Formula; Symmetry; Case; Method; Remark; Result
F-43m LiZnP(110) on R32 Ga7Te10(01-12); -; -; r2SCAN+rVV10; -; "work of separation per unit area 0.590 J m-2; minimum interfacial distance 2.38 angstrom; interface dipole barrier -1.23 eV"
Y₃CuO₆; P-1; p-type carriers; r2SCAN+SOC; The undoped crystal's own electrons and holes change the coefficient by 10 μV/K or more up to 10¹⁸ per cm³ at 900 K, and the second set's often at heavier doping and lower temperature too. Those values hang on the gap, and on giving electrons and holes the same relaxation time. r2SCAN usually makes a gap too narrow. HSE06 gives these bands a gap of 2.26 eV; "maximum PF/τ at 300 K 21 ×10¹⁰ W/(m K² s); maximum PF/τ at 600 K 32 ×10¹⁰ W/(m K² s); maximum PF/τ at 900 K 39 ×10¹⁰ W/(m K² s)"
ordered Hf₀.₅Zr₁.₅Rh; P4mm; -; r2SCAN; -; "free-carrier plasma energy without interband screening 3.99 eV; lowest principal unscreened plasma frequency 3.42 eV; lowest plasmon excitation energy 13.24 eV; solar absorptance α_s (opaque) 40 %; luminous transmittance of a 10 nm thick film 17 %; spectral width of the hyperbolic regime 0.00 eV"
SrZnOS; Cmcm; -; r2SCAN shifted to the HSE06 gap; -; "long-wavelength refractive index 2.12; optical dielectric constant 4.49; n at 589 nm 2.19; long-wavelength Δn 0.151; optical birefringence at 589 nm 0.170; Abbe number 24"
Hf₄CoPt; I422; -; r2SCAN; -; logarithmic volume derivative of the magnetic moment 3.23
NpCr₂Si₂C; P4/mmm; -; r2SCAN; -; "normalized first moment of the occupied Si 3p projected density of states about E_F -3.50 eV; 2p-projected electron count per C site in the occupied bands 3.1; normalized first moment of the occupied C 2p projected density of states about E_F -4.23 eV"
Zn₃MnCr₈Se₁₆; R3m; -; r2SCAN; -; "electron effective mass for density of states calculations 0.70 mₑ; electron effective density of states (Nc) at 300 K 1.5e+19 cm^-3; separation between the lowest conduction band and the next one of the same spin 0.01 eV; exchange splitting between the conduction band minima of the two spin channels 0.03 eV; hole mass 2.6 mₑ; m_h* (DOS) 3.1 mₑ"
ZnSeO4; Cmcm; -; r2SCAN; -; "per-axis rms displacement of Zn atoms from equilibrium at 0 K 0.046 angstrom; per-axis rms displacement of Se atoms from equilibrium at 0 K 0.035 angstrom; per-axis rms displacement of O atoms from equilibrium at 0 K 0.059 angstrom"
Ta3W2Ti; P4/mmm; -; r2SCAN; -; ρλ along the c-axis 17.11 10⁻¹⁶ Ω m²
K₃Tm₂ScSe₆; C2/m; -; r2SCAN+rVV10; -; electron band mass 0.63 mₑ
ZrS₂; P6₃mc; vanadium on the Zr site, optimal growth conditions for forming the defect; r2SCAN+rVV10 with HSE06 band edges; -; formation energy (E_F = E_g/2) 0.94 eV
MnPdO₄; P2₁/c; -; r2SCAN+U; -; "hull distance 22 meV/atom; theoretical density 6.33 g/cm^3"
LaMgSn₂; I-42m; p-type carriers; HSE06+SOC; -; "S at carrier concentration 1e+18 cm⁻³ and T = 600 K 4 uV/K; S at carrier concentration 1e+19 cm⁻³ and T = 600 K 4 uV/K; S at carrier concentration 1e+20 cm⁻³ and T = 600 K 6 uV/K; S at carrier concentration 1e+21 cm⁻³ and T = 600 K 23 uV/K"
Ca2Zr3O8; C2/m; electrons; HSE06+SOC; -; "S at carrier concentration 1e+18 cm⁻³ and T = 900 K -682 uV/K; S at carrier concentration 1e+19 cm⁻³ and T = 900 K -484 uV/K; S at carrier concentration 1e+20 cm⁻³ and T = 900 K -291 uV/K; S at carrier concentration 1e+21 cm⁻³ and T = 900 K -126 uV/K"
interface between VPt₃ and Si(111); -; -; r2SCAN; -; specific interface energy γ_i -0.97 J m-2
InTaO₄; Cmmm; -; r2SCAN; -; "Ta NQCC (absolute value) 2375 MHz; highest ν_NQR(Ta) 474 MHz"
CaYCuS₃; Pnma; -; r2SCAN; -; energy separation between the two highest valence bands 0.00 eV
Ba4Bi3SbO12; C2/m; -; r2SCAN+SOC; The undoped crystal's own electrons and holes change the coefficient by 10 μV/K or more up to 10¹⁸ per cm³ at 900 K, and the second set's often at heavier doping and lower temperature too. Those values hang on the gap, and on giving electrons and holes the same relaxation time. r2SCAN usually makes a gap too narrow. HSE06 gives these bands a gap of 1.33 eV; "intrinsic thermopower at 600 K -80 uV/K; intrinsic thermopower at 900 K -1 uV/K"
Nb2WTiO8; Cmmm; (100) surface, 10.2 Å film; r2SCAN+D3(BJ)-ATM; -; N(E) within ~0.2 eV of E_F 0.369 states/eV per atom
ordered Ba₀.₅Ca₀.₅Te; Pmmn; -; r2SCAN+rVV10 shifted to the HSE06 gap; -; "computed onset–gap separation (E_onset − E_gap) 0.58 eV; lowest photon energy with direct absorption coefficient α_dir ≥ 10 μm⁻¹ 3.03 eV; coefficient of direct absorption for 589 nm light 0.00 per μm; theoretical maximum power conversion efficiency of a 0.5 μm thick solar cell from direct absorption 5.6 %"
Sr₂RhTaO₆; I4/m; W on the Ta site; HSE06; -; "E(+/0) - E_VBM 2.32 eV; E_CBM - E(+/0) 0.69 eV"
MoSi₂O₇; P2₁; -; r2SCAN+rVV10; -; computed energy band gap 2.35 eV
BiFePtO₆; P-31c; at T = 300 K; r2SCAN+U; -; "a-axis lattice thermal conductivity 13 W m-1 K-1; lattice thermal conductivity along the b axis 13 W m-1 K-1; lattice part of the thermal conductivity along c 12 W m-1 K-1"
AgCu₂Ga₅; Cm; -; HSE06; -; N(E) within ~0.2 eV of E_F 0.248 states/eV per atom
MnC₄H₄O₄·4H₂O; P-1; -; r2SCAN+U+rVV10 and HSE06; -; "wavenumber ν̃ of the most intense IR line 3427 1/cm; intensity of the strongest infrared line 4172 km/mol; ΣI_IR 20216 km/mol; max. polar LO freq. 3523 1/cm"
ordered GaSe₀.₅S₀.₅; Pm; ultrathin sheet, N = 2 layers; r2SCAN+D3(BJ); -; cleavage energy E_cl 0.27 J m-2
MoZn₃; P4/mmm; -; SevenNet-0 (machine-learned potential); without LO-TO splitting; top zone-centre optical mode 216 1/cm
Cs₂PdAt₆; Fm-3m; -; r2SCAN+rVV10; -; "electric field gradient (EFG) V_zz at cesium nuclei 0.00 ×10²¹ V/m²; electric field gradient (EFG) V_zz at palladium nuclei 0.00 ×10²¹ V/m²; electric field gradient (EFG) V_zz at astatine nuclei 156 ×10²¹ V/m²; EFG asymmetry (At) 0.00"
Y₅AuSe₄; I4/m; -; r2SCAN; -; E_f -1.83 eV/atom
ordered CaMg₀.₅Zn₀.₅; Cmcm; -; r2SCAN; -; "⟨q_Bader⟩(Ca) 1.23 e; ⟨q_Bader⟩(Mg) 0.20 e; ⟨q_Bader⟩(Zn) -2.67 e"
MnV5B8; C2; -1.5% biaxial strain in the (100) plane, other dimensions held; r2SCAN; -; "N(E) within ~0.4 eV of E_F 0.352 states/eV per atom; spin polarisation near the Fermi level 3.71 %"
Ni₄Cu; Immm; -; r2SCAN; -; electronic density of states at the Fermi level N(E_F) 0.99 per eV per atom